compound  space group  theory  remark  result
KNaCmNbO5  P4/nmm  DFT-r2SCAN  -  E_hull 0.0 meV/atom; cohesive energy E_c 5.78 eV/atom; mass density 5.95 g cm⁻³; total magnetic moment 0.00 μB per formula unit; E_form (SOC) -2.839 eV/atom
K1 Na2 Ni1 O2  P21/c  DFT-r2SCAN  -  E_hull 21 meV/atom; cohesive energy E_c 3.44 eV/atom; mass density 2.96 g cm⁻³
Ac1 In1 O2 Se1  P21/m  DFT-r2SCAN  -  E_hull 55 meV/atom; cohesive energy E_c 5.19 eV/atom; mass density 6.54 g cm⁻³; E_form (SOC) -2.361 eV/atom
Rb2Ag2BaI6  C2/m  r²SCAN+rVV10  -  E_hull 97 meV/atom; cohesive energy E_c 2.93 eV/atom; mass density 4.25 g cm⁻³; E_form (SOC) -1.192 eV/atom
Ba3 Ir1 Mn2 O9  R-3m  r²SCAN+U  -  E_hull 25 meV/atom; mass density 7.07 g cm⁻³; E_form (SOC) -2.313 eV/atom
Cd1 I6 Tl4  P4/mnc  r²SCAN+rVV10  -  E_hull 0.0 meV/atom; cohesive energy E_c 2.51 eV/atom; mass density 6.99 g cm⁻³; E_form (SOC) -0.668 eV/atom
Ca2 Mn1 O6 Pu1  R-3  r²SCAN+U  -  E_hull 91 meV/atom; mass density 6.26 g cm⁻³; E_form (SOC) -2.985 eV/atom
C16H12F3NO2  P-1  r²SCAN+rVV10  -  E_hull 362 meV/atom; cohesive energy E_c 5.07 eV/atom; mass density 1.52 g cm⁻³
SmTbO2Br2  P4mm  r²SCAN+rVV10  4f levels left out  E_hull 3 meV/atom; mass density 6.82 g cm⁻³
Am1 O5 Si1 Ti1  Cc  r²SCAN+U  -  E_hull 0.0 meV/atom; mass density 6.81 g cm⁻³; E_form (SOC) -3.291 eV/atom
CoCm2(SO4)2(TeO3)2  P-1  r²SCAN+U  -  E_hull 0.0 meV/atom; mass density 6.05 g cm⁻³; total magnetic moment 3 μB per formula unit; E_form (SOC) -2.055 eV/atom
Al1 Cr1 O6 U1  P-31c  r²SCAN+U  -  E_hull 12 meV/atom; mass density 7.06 g cm⁻³
Bi1 O9 Pu2 Rb3  P3m1  DFT-r2SCAN  -  E_hull 38 meV/atom; cohesive energy E_c 4.72 eV/atom; mass density 7.42 g cm⁻³; E_form (SOC) -2.313 eV/atom
Cd1 Cl6 K1 Ti1  C2/c  r²SCAN+U+rVV10  -  E_hull 16 meV/atom; mass density 2.75 g cm⁻³
Cs2SbI5  I4mm  r²SCAN+rVV10  -  E_hull 43 meV/atom; cohesive energy E_c 2.54 eV/atom; mass density 4.36 g cm⁻³; E_form (SOC) -1.074 eV/atom
Co2 K1 Se3  P21/m  DFT-r2SCAN  -  E_hull 49 meV/atom; cohesive energy E_c 3.56 eV/atom; mass density 4.95 g cm⁻³
half-Heusler ZrIrAs  F-43m  DFT-r2SCAN  -  E_hull 0.0 meV/atom; cohesive energy E_c 6.29 eV/atom; mass density 10.37 g cm⁻³; E_form (SOC) -1.050 eV/atom
Ce1 I6 K1 Na2  R3  r²SCAN+U  -  E_hull 21 meV/atom; mass density 3.78 g cm⁻³
AgZn2InS4  I-42m  DFT-r2SCAN  -  E_hull 18 meV/atom; cohesive energy E_c 3.26 eV/atom; mass density 4.56 g cm⁻³
Ta2Ru3Sn2  R3m  DFT-r2SCAN  -  E_hull 0.0 meV/atom; cohesive energy E_c 6.29 eV/atom; mass density 12.28 g cm⁻³; E_form (SOC) -0.390 eV/atom
Al2 Bi6 Ca5  Pbam  r²SCAN+rVV10  -  E_hull 0.0 meV/atom; cohesive energy E_c 3.37 eV/atom; mass density 6.30 g cm⁻³; E_form (SOC) -0.742 eV/atom
C10H14CoN8O2  P-1  r²SCAN+rVV10  -  E_hull 226 meV/atom; cohesive energy E_c 4.67 eV/atom; mass density 1.67 g cm⁻³
Br1 Cl2 Ga1 Sn1  P21/m  r²SCAN+rVV10  -  E_hull 136 meV/atom; cohesive energy E_c 2.99 eV/atom; mass density 3.47 g cm⁻³; E_form (SOC) -0.863 eV/atom
I6 K3 Pu1  P21/c  r²SCAN+U  -  E_hull 6 meV/atom; mass density 4.09 g cm⁻³